Calculated properties

crystal & space group & functional & density by the RPA [g/cm³] \\
\hline
Ba2NiThO6 & Fm-3m & derived from the RPA on the volume (on r²SCAN's orbitals) & 7.57 \\